- NaTaN2 [R-3m]: PBE conventional cell volume (hexagonal axes) 145.7 Å³, number of atoms in the cell 12
- V3Al [Cmcm]: HSE06 conventional cell volume (Z = 4) 216.5 Å³
- La8NiRh5 [I-4]: r2SCAN conventional cell volume (28 atoms) 723.5 Å³
- BeAuScSe3 [P-3m1]: r2SCAN conventional cell volume 270.6 Å³, number of formula units Z 2, volume per atom 22.55 Å³
- LaAl [Cmcm]: vdW-DF2 conventional cell volume (16 atoms) 452.8 Å³
- CsCl-type YZn: r2SCAN conventional cell volume (2 atoms) 45.30 Å³
- Tl2PdAs4Se6S2 [P-1]: r2SCAN+rVV10 conventional cell volume 386.2 Å³, number of formula units Z 1, volume per atom 25.75 Å³
- Y4Si3Ge [Cm]: HSE06 conventional cell volume 348.8 Å³, number of atoms in the cell 16
- TlClBr2 [P1]: PET-MAD-S 1.6+D3(BJ) (machine-learned potential) conventional cell volume 249.0 Å³, number of formula units Z 2
- ZrSi3O8 [R3m]: LDA conventional cell volume (hexagonal axes, Z = 3) 707.6 Å³
- Ca2ScHfSb4 [P2/m]: r2SCAN+rVV10 conventional cell volume 223.6 Å³, number of formula units Z 1, volume per atom 27.95 Å³
- Mg3CdTe4 [P-43m]: PBEsol conventional cell volume 268.4 Å³, number of atoms in the cell 8
- NiCo3Si8 [Cmmm]: PET-OMAD-S (machine-learned potential) conventional cell volume 301.5 Å³, number of formula units Z 2
- BaMgAs [I4/mmm]: PBEsol (remark: doubtful: it relaxed to a cell whose proportions differ from the given one's by over 8%) conventional cell volume 337.4 Å³, number of atoms in the cell 12
- PdAuAgSn2 [P3m1]: HISS conventional cell volume 102.4 Å³, number of formula units Z 1
- Pt [Fm-3m]: GFN1-xTB (tight binding) conventional cell volume (4 atoms) 69.23 Å³, volume per atom 17.31 Å³
- YScAsTe [R3m]: HISS conventional cell volume (hexagonal axes, Z = 3) 296.2 Å³
- Fe2Pd3Ni [C2/m]: EAM (force field) conventional cell volume (12 atoms) 159.4 Å³, volume per atom 13.28 Å³
- 1T-TaS2: LDA conventional cell volume (Z = 1) 53.95 Å³
- Y4Zn4AlPb [P4/m]: HSE06 conventional cell volume (Z = 1) 227.6 Å³, volume per atom 22.76 Å³
- Rh2CuGe [Fm-3m]: PET-OMat-S (machine-learned potential) conventional cell volume (16 atoms) 214.9 Å³
- NaPt8 [P-3m1]: r2SCAN conventional cell volume (36 atoms) 550.1 Å³, volume per atom 15.28 Å³
- Li2UO4 [I4/mmm]: r2SCAN conventional cell volume (Z = 2) 195.2 Å³, volume per atom 13.94 Å³
- LiRuAs [P-62m]: MACE-MPA-0 (machine-learned potential) conventional cell volume 126.3 Å³, number of formula units Z 3
- Sr4CaPd2 [Ima2]: r2SCAN conventional cell volume 1075 Å³, number of formula units Z 4
- ZrNiGe [Pnma]: PET-MAD-S 1.6 (machine-learned potential) conventional cell volume 187.2 Å³, number of atoms in the cell 12, volume per atom 15.60 Å³
- Pb2TiSnO6 [P4mm]: LDA (remark: doubtful: it relaxed to a cell whose proportions differ from the given one's by over 8%) conventional cell volume (10 atoms) 127.2 Å³, volume per atom 12.72 Å³
- Au2AlBi [R-3m]: r2SCAN conventional cell volume (hexagonal axes, 12 atoms) 256.9 Å³
- In5MnPt6 [Immm]: SevenNet-0 (machine-learned potential) (remark: doubtful: it relaxed to a cell whose proportions differ from the given one's by over 8%) conventional cell volume 422.4 Å³, number of formula units Z 2, volume per atom 17.60 Å³
- orthorhombic BaSi2O5: r2SCAN0 conventional cell volume 478.4 Å³, number of formula units Z 4, volume per atom 14.95 Å³
- Mg6Ag2Ga [P-3m1]: PET-MAD-S 1.6 (machine-learned potential) conventional cell volume 174.7 Å³, number of formula units Z 1, volume per atom 19.41 Å³
- Rb3NaAuICl2 [Pm]: HSE06 conventional cell volume 306.6 Å³, number of atoms in the cell 8, volume per atom 38.33 Å³